Within PBEsol, Cd5STe2Se2 [Cm, No. 8] is found to have a volume of the unit cell of 476.1 Å³, a number of formula units Z of 2 and a volume per atom of 23.81 Å³.
Within PBEsol, double perovskite barium manganese tungstate is found to have a volume of the unit cell of 546.0 Å³ and a number of atoms in the cell of 40.
ZnSO4 [F-43m] was studied in MACE-MPA-0 (machine-learned potential), where its volume of the unit cell equals 493.6 Å³, its number of formula units Z equals 4 and its volume per atom equals 20.57 Å³.
Within PBEsol, SrBaZr2O6 [Pmm2, No. 25] is found to have a volume of the unit cell of 144.0 Å³ and a number of formula units Z of 1.
Within r²SCAN, LuBi2O4Cl [P4/mmm, No. 123] is found to have a volume of the unit cell of 131.3 Å³ and a number of atoms in the cell of 8.
Within PBE, PbZnSSe [P3m1, No. 156] is found to have a volume of the unit cell (Z = 3) of 349.0 Å³ and a volume per atom of 29.08 Å³.
Ta3Re2Au2 [I4/mmm, No. 139] was studied in r²SCAN, where its volume of the unit cell equals 232.3 Å³, its number of formula units Z equals 2 and its volume per atom equals 16.59 Å³.
Within r2SCANh, Th2Se5 [Pbcn, No. 60] is found to have a volume of the unit cell of 689.6 Å³ and a number of atoms in the cell of 28.
Within PBEsol0, ZrSiC2 [R3m, No. 160] is found to have a volume of the unit cell (hexagonal axes, Z = 6) of 312.8 Å³.
Within r²SCAN, antiperovskite Ti3TlC is found to have a volume of the unit cell of 76.35 Å³ and a number of atoms in the cell of 5.
Nb4O9I2 [Imm2, No. 44] was studied in r2SCAN+rVV10, where its volume of the unit cell equals 504.6 Å³ and its number of formula units Z equals 2.
Within r²SCAN, Nb6PbBi [Pm-3] is found to have a volume of the unit cell of 153.4 Å³, a number of formula units Z of 1 and a volume per atom of 19.18 Å³.
Within r2SCAN+SOC, Sn8GeSi [I-4] is found to have a volume of the unit cell of 643.8 Å³ and a number of formula units Z of 2.
Within r²SCAN, FeCo6Ni2 [C2/m, No. 12] is found to have a volume of the unit cell (18 atoms) of 194.4 Å³.
Within HSE06, RaO [F-43m] is found to have a volume of the unit cell of 226.7 Å³ and a number of atoms in the cell of 8.
LaPdGa2 [Cmmm] was studied in PET-OMAD-S (machine-learned potential), where its volume of the unit cell equals 331.8 Å³ and its number of formula units Z equals 4.
tristrontium dinitride [Immm, No. 71] was studied in r²SCAN, where its volume of the unit cell (10 atoms) equals 244.2 Å³.
Ra2SiS4 [P21/m, No. 11] was studied in r2SCANh, where its volume of the unit cell equals 406.7 Å³ and its number of atoms in the cell equals 14.
Co4Zn3Sn [I4/mmm, No. 139] was studied in SCAN+rVV10, where its volume of the unit cell (Z = 2) equals 191.5 Å³.
Within r²SCAN, Fe2Pd6Ge [Fmmm] is found to have a volume of the unit cell of 520.6 Å³, a number of formula units Z of 4 and a volume per atom of 14.46 Å³.
Within PBEsol, Ag5Cu [Cm, No. 8] is found to have a volume of the unit cell of 190.5 Å³, a number of atoms in the cell of 12 and a volume per atom of 15.88 Å³.
Within PBEsol, PtVGeSi [Pm, No. 6] is found to have a volume of the unit cell (Z = 2) of 118.3 Å³.
Bi12PdTa2WO28 [P1, No. 1] was studied in HSE06, where its volume of the unit cell (44 atoms) equals 655.6 Å³.
Within PBEsol, γ-cuprous bromide is found to have a volume of the unit cell (8 atoms) of 173.8 Å³ and a volume per atom of 21.72 Å³.
c-zirconium oxide was studied in r²SCAN, where its volume of the unit cell equals 132.0 Å³, its number of atoms in the cell equals 12 and its volume per atom equals 11.00 Å³.
GaSbSSe3 [P1] was studied in PBEsol, where its volume of the unit cell equals 162.5 Å³ and its number of atoms in the cell equals 6.
BaMgPb [P4/nmm, No. 129] was studied in r²SCAN, where its volume of the unit cell (6 atoms) equals 205.0 Å³.
Within revTPSS, Cu [Fm-3m] is found to have a volume of the unit cell of 45.00 Å³ and a number of atoms in the cell of 4.
cuprite (dicopper oxide) was studied in r2SCAN+D3(BJ), where its volume of the unit cell equals 76.14 Å³, its number of formula units Z equals 2 and its volume per atom equals 12.69 Å³.
TiGeSi2N4O2 [P1, No. 1] was studied in PBEsol, where its volume of the unit cell (10 atoms) equals 132.8 Å³.
Within r2SCAN+D3(BJ), ZrSe2O6 [P-3m1, No. 164] is found to have a volume of the unit cell (Z = 1) of 141.5 Å³.
Within HSE06, TaPd [P4/nmm] is found to have a volume of the unit cell (Z = 2) of 65.41 Å³.